Q: What does DFT (r2SCAN) give for Ni2Ba5 (space group C2/c)?
A: The net magnetic moment is 0.00 μB/formula unit.

Task: estimate the DFT (r2SCAN) result for CdGdAsO (space group P4/nmm) (remark: another spin order may be lower).
Answer: magnetic moment per formula unit 7.0 μB

Q: What does r2SCAN+rVV10 give for Zn11PbS12 (space group C2)?
A: The total spin moment is 0.00 μB/formula unit.

Task: estimate the DFT (r2SCAN) result for MgPd5Ag2 (space group P2/m).
Answer: net moment per formula unit 0.00 μB

Task: estimate the rev-vdW-DF2 result for AgYS4 (space group P4/nbm).
Answer: total magnetic moment per formula unit 0.00 μB

Q: What does r2SCAN+rVV10 give for Dy4O3Cl6 (space group P-31m) (remark: 4f moments left out)?
A: The total magnetic moment per formula unit is 0.00 μB.

Q: What does r2SCAN+rVV10 give for Au2BaSiSe4 (space group I222)?
A: The magnetic moment is 0.00 μB per formula unit.

Q: What does r2SCAN+U give for Ti2(SO4)3 (space group P-1)?
A: The magnetic moment is 2.00 μB per formula unit.

Q: What does DFT (r2SCAN) give for U2PaSb2N3 (space group P4/nmm) (remark: the magnetic order is undecided)?
A: The total magnetic moment per formula unit is 3.95 μB.

Q: What does WC give for MoWAl6 (space group C2/m)?
A: The net moment per formula unit is 0.10 μB.

Q: What does DFT (r2SCAN) give for CaCO3 (calcium carbonate) (space group P2_1/m)?
A: The net magnetic moment is 0.00 μB/formula unit.

Q: What does DFT (r2SCAN) give for Ni4CaO6 (space group Cmcm)?
A: The magnetic moment is 0.00 μB per formula unit.

Q: What does r2SCAN+U give for MnCo3NiAg5O10 (space group C2)?
A: The total magnetic moment per formula unit is 0.00 μB.

Task: estimate the r2SCAN+rVV10 result for Cu2GaAlSe4 (space group I-4).
Answer: magnetic moment 0.00 μB per formula unit

Task: estimate the hybrid DFT (HSE06) result for BaB5C2N2H3 (space group Cmc2_1).
Answer: net moment per formula unit 0.00 μB

Q: What does DFT (PBEsol) give for L10 PtCo (space group P4/mmm)?
A: The total magnetic moment is 2.20 μB per formula unit.

Q: What does rVV10 give for Sn3VS5Se3 (space group Pm) (remark: another spin order may be lower)?
A: The magnetic moment is 0.55 μB/formula unit.

Q: What does hybrid DFT (HSE06) give for VCu2O5 (space group Pnnm) (remark: the magnetic order is undecided)?
A: The magnetic moment is 0.00 μB per formula unit.

Task: estimate the DFT (r2SCAN) result for ZnCdMgAs2 (space group P4_2/nmc).
Answer: magnetic moment 0.00 μB per formula unit

Q: What does r2SCAN+U give for Ca4Mn3O3(BO3)3(CO3) (space group P63)?
A: The magnetic moment is 12.00 μB per formula unit.

Q: What does r2SCAN+rVV10 give for MgBa2Br6 (space group P2_1/c)?
A: The magnetic moment per formula unit is 0.00 μB.

Task: estimate the DFT (r2SCAN) result for Cd2Cu3O5 (space group Cmmm).
Answer: magnetic moment 0.00 μB per formula unit

Task: estimate the revPBE result for Fe2BP3O12 (space group P6_3/m) (remark: in its own antiferromagnetic order).
Answer: total spin moment 0.00 μB per formula unit

Task: estimate the r2SCAN+rVV10 result for RuSnPd2Te6 (space group Pnma).
Answer: magnetic moment 0.00 μB/formula unit

Task: estimate the hybrid DFT (HSE06) result for Li2SiS3 (space group Cmc2_1).
Answer: total spin moment 0.00 μB per formula unit

Task: estimate the DFT (PBE) result for MoTaSe3Te (space group P3m1) (remark: doubtful).
Answer: magnetic moment per formula unit 0.00 μB

Task: estimate the r2SCAN+U result for HgV4Cl8 (space group C2/m).
Answer: magnetic moment 0.00 μB/formula unit

Task: estimate the DFT (r2SCAN) result for Ir2KP2 (space group I4/mmm).
Answer: total magnetic moment 0.00 μB per formula unit

Task: estimate the r2SCAN+rVV10 result for GaMg2PN4 (space group Pmn2_1).
Answer: net magnetic moment 0.00 μB/formula unit

Q: What does r2SCAN+rVV10 give for PaPdBr6 (space group C2/m)?
A: The magnetic moment is 0.00 μB/formula unit.

Q: What does hybrid DFT (HSE06) give for MnCr2ZrO8 (space group Cm) (remark: another spin order may be lower)?
A: The net moment per formula unit is 7.00 μB.

Q: What does MS0 give for MnTiTe4 (space group C2/m)?
A: The net moment is 3.3 μB/formula unit.